{"compound": "MgCdBe2S4", "space_group": "Pc", "system": "P on S's site", "method": "the study of a defect (r2SCAN, along one configuration coordinate)", "Huang-Rhys factor of the defect": 7.7, "room-temperature spectral width of the acceptor emission [eV]": 0.34}